We ran r2SCAN+U on BaPu(PO₄)₂ in C2/m and found that its other spins edge below the valence band top is 0.34 eV and its other spins edge above the conduction band bottom is 0.94 eV.
When glassy (La₂O₃)₀.₃₇₉(SiO₂)₀.₄₈₃(TiO₂)₀.₁₃₈ is calculated with HSE06 hybrid DFT (remark: a learned potential made the glass), the computed gap with tail states is 5.090 eV.
When neutral Va(Te) (site 5 of 5) in Ge₃Sb₂SeTe₅ in Cm (supercell size: 33 atoms, reference: pure elements) is calculated with DFT-LDA (remark: doubtful: it includes the strain energy of another functional's geometry), the formation energy is 2.04 eV.
We ran r2SCAN+rVV10 on the rubidium manganese selenide RbMnSe₂ in I-4m2 and found that its states at the Fermi level per eV per atom of its element (Mn 3d) is 0.35 and its states at the Fermi level per eV per atom of its element (Se 4p) is 0.62.
We ran r2SCAN meta-GGA on K₂Si₄O₉ in P-1 and found that its density is 2.35 g/cm³, its energy above competing phases is -4 meV/atom and its cohesive energy is 5.92 eV/atom. In experiments on K2Si4O9 (phase not stated), the density is 2.335 g/cm³.
When Ge₂Sn₄Se₅Te in P3m1 is calculated with HSE06 hybrid DFT, the computed band gap is 0.52 eV.
We ran r2SCAN meta-GGA on NiPd2AuAl4 in R-3m and found that its plasma frequency is 7.37 eV, its rms Fermi velocity is 10.4 ×10⁵ m/s, its resistivity times mean free path is 9.58 ×10⁻¹⁶ Ω m², its lowest plasma frequency is 7.10 eV, its highest plasma frequency is 7.49 eV and its resistivity times mean free path along best axis is 9.29 ×10⁻¹⁶ Ω m².
We ran r2SCAN+rVV10 on the rubidium potassium thallium bromide Rb₃K₂TlBr₆ in C2/m and found that its computed band gap is 4.22 eV.
We ran HSE06 hybrid DFT on the O 1s core level of K2NiF4-type La₂NiO₄ and found that its binding energy from the valence band top is 527.40 eV.
We ran r2SCAN meta-GGA on Ti3Cr2Si3 in P63/mcm and found that its mean Bader charge (Ti) is 1.12 e, its mean Bader charge (Cr) is 0.38 e and its mean Bader charge (Si) is -1.38 e.
We ran r2SCAN with HSE06 band edges on Va(O) in wolframite-type ScNbO₄ (at (0.28, 0.39, 0.06), Wyckoff 4g, synthesis conditions most conducive to this defect) (remark: further charges may be stable) and found that its formation energy with Fermi level at valence band top (charge +2) is -5.32 eV, its formation energy with Fermi level at valence band top (charge +1) is -1.74 eV and its formation energy with Fermi level at valence band top (charge 0) is 2.11 eV.
We ran r2SCAN meta-GGA on BeB₂O₄ in R-3 and found that its density is 3.16 g/cm³ and its cohesive energy is 6.64 eV/atom.
When Sc(Ag) in delafossite AgScO₂ in R-3m (equilibrated with the crystal's decomposition phases) is calculated with r2SCAN with HSE06 band edges, the formation energy with Fermi level in mid gap is 5.69 eV.
When intermetallic Ca₂Au₂Sn in C2/c is calculated with r2SCAN meta-GGA, the absorption of a small sphere in water (400 to 700 nm) is 27 μm²/μm³ and the absorption of a small sphere in water (700 to 1350 nm) is 5.2 μm²/μm³.
We ran r2SCAN+rVV10 on amorphous As20S40Se40 (remark: a learned potential made the glass) and found that its harmonic heat capacity (500 K) is 0.407 J/(g K) and its harmonic heat capacity (600 K) is 0.411 J/(g K).
When neutral Va(Cu) in neodymium copper germanide NdCu₂Ge₂ in I4/mmm (Cu-rich) is calculated with r2SCAN meta-GGA, the formation energy is 0.81 eV.
We ran r2SCAN+rVV10 on Tb₁₀B₂Br₁₅ in P-1 (remark: 4f levels left out) and found that its computed band gap is 0.00 eV.
When La2Sb2TeS in P4mm is calculated with r2SCAN+rVV10, the reflectance (450 nm) is 31 %, the reflectance (550 nm) is 30 %, the reflectance (633 nm) is 34 % and the reflectance (650 nm) is 37 %.
We ran r2SCAN meta-GGA on intermetallic Ni₂TaAl in P6₃/mmc and found that its shear modulus is 106 GPa, its Young's modulus is 271 GPa, its Poisson ratio is 0.28, its density is 10.2 g/cm³, its hydrostatic bulk modulus is 208 GPa and its universal anisotropy index is 0.12.
We ran r2SCAN meta-GGA on intermetallic TaIrCu₄ in F-43m and found that its shear modulus is 99.7 GPa, its Young's modulus is 262 GPa, its Poisson ratio is 0.31, its density is 13.8 g/cm³, its hydrostatic bulk modulus is 234 GPa and its universal anisotropy index is 0.06.
We ran r2SCAN meta-GGA on intermetallic Rh₂HfAl in P4/mmm and found that its width of hyperbolic range is 0.25 eV and its mean interband ε2 from 800 to 2500 nm is 20.
When the yttrium ruthenium oxide Y₆RuO₁₂ in R-3 is calculated with HSE06 hybrid DFT, the computed least direct gap is 1.13 eV.
We ran r2SCAN+rVV10 on BiInSeS₂ in P2₁/m (calculated at 300 K) and found that its frequency below which heat is carried in 100 nm grains (50%) is 35 cm-1 and its frequency below which heat is carried in 100 nm grains (90%) is 115 cm-1.
When the barium technetium hydride Ba₂TcH₇ in Cm is calculated with GGA-PBEsol, the lowest optical phonon at the zone centre (negative if imaginary) is 61.13 cm⁻¹.